DFT results

- In2CO [P-4m2]: PET-OMat-S (machine-learned potential) conventional cell volume (Z = 1) 67.18 Å³
- Ga2AsSb [Pmn2_1]: r2SCAN meta-GGA volume of the conventional unit cell 410.7 Å³, number of atoms in the cell 16
- CoPtIr2Ge2Si6 [Pm]: HSE06 hybrid DFT unit cell volume (12 atoms) 181.1 Å³, volume per atom 15.09 Å³
- LiMo4O6(PO4)4 [P-1]: r2SCAN+U volume of the unit cell 820.3 Å³, number of formula units Z 2, volume per atom 13.23 Å³
- NiAsS [Pca21]: DFT (PBEsol) unit cell volume 176.4 Å³, number of formula units Z 4
- SrMnSbF [P4/nmm]: r2SCAN meta-GGA unit cell volume 176.9 Å³, number of atoms in the cell 8
- As4SeS3Cl4 [Cm]: HSE06+D3(BJ) unit cell volume (Z = 2) 572.3 Å³
- Mn2SSe [C222]: SevenNet-l3i5 (machine-learned potential) (remark: doubtful) volume of the conventional unit cell 194.3 Å³, number of atoms in the cell 8, volume per atom 24.28 Å³
- Y4FeNi3 [I4/mmm]: DFT (PBEsol) volume of the unit cell (Z = 4) 584.3 Å³
- Rb8Li8Mg7CoO16 [Cm]: r2SCAN meta-GGA cell volume 1108 Å³, number of atoms in the cell 80, volume per atom 13.85 Å³
- baddeleyite titanium dioxide: SevenNet-0 (machine-learned potential) unit cell volume (12 atoms) 119.1 Å³
- Y2TaNb3Ge4 [C222]: DFT (PBEsol) conventional cell volume 380.1 Å³, number of formula units Z 2
- KSnSb [P6_3mc]: r2SCAN meta-GGA cell volume V (Z = 2) 220.7 Å³
- Mg5Y3 [I4/mmm]: PET-OMAD-S (machine-learned potential) volume of the unit cell 405.2 Å³, number of atoms in the cell 16
- β-thorium diarsenide: r2SCAN meta-GGA cell volume 145.3 Å³, number of formula units Z 2, volume per atom 24.21 Å³
- RbFe(CO3)2 [P-42_1m]: r2SCAN meta-GGA unit cell volume (Z = 2) 302.6 Å³, volume per atom 15.13 Å³
- α-cristobalite germania [P4_12_12]: r2SCAN meta-GGA volume of the unit cell 176.6 Å³, number of atoms in the cell 12
- Rb2LiAgThO4 [Cm]: PBEsol0+SOC volume of the conventional unit cell 308.3 Å³, number of atoms in the cell 18
- YPt2Ge [Pnma]: r2SCAN meta-GGA unit cell volume (Z = 4) 291.7 Å³
- Y4BiTiTe4 [I4/m]: r2SCAN meta-GGA unit-cell volume 580.0 Å³, number of formula units Z 2, volume per atom 29.00 Å³
- RuPd4PtSi3 [Amm2]: N12 unit cell volume (Z = 2) 252.0 Å³
- Cs4HfZrIBr11 [Cm]: PET-OMat-S+D3(BJ) (machine-learned potential) cell volume V 1319 Å³, number of formula units Z 2, volume per atom 36.63 Å³
- ScTiCu2Si2 [P21/m]: PET-OMAD-S (machine-learned potential) cell volume 171.5 Å³, number of atoms in the cell 12, volume per atom 14.29 Å³
- ScPbPI2 [P-6m2]: r2SCAN+rVV10 volume of the unit cell (5 atoms) 196.3 Å³, volume per atom 39.25 Å³
- La2RuAl [Fm-3m]: DFT (PBEsol) cell volume V (16 atoms) 380.5 Å³
- Re3Pb [P4mm]: r2SCAN meta-GGA unit-cell volume (Z = 1) 72.02 Å³, volume per atom 18.01 Å³
- Na2CdSnS4 [C2]: HSEsol conventional cell volume (16 atoms) 418.4 Å³
- Ga4NP2Sb [R3m]: HSE06 hybrid DFT unit cell volume (hexagonal axes) 478.8 Å³, number of formula units Z 3
- Bi3S3Se2 [I4/mmm]: rVV10 unit cell volume (Z = 4) 844.9 Å³
- patronite vanadium tetrasulfide: r2SCAN meta-GGA volume of the unit cell 906.8 Å³, number of atoms in the cell 40
- Ru2NiAl3 [P-3m1]: PET-OMat-S (machine-learned potential) unit-cell volume 78.01 Å³, number of atoms in the cell 6, volume per atom 13.00 Å³
- Pt4S3Se2Te3 [P3m1]: rVV10 unit cell volume 277.3 Å³, number of formula units Z 1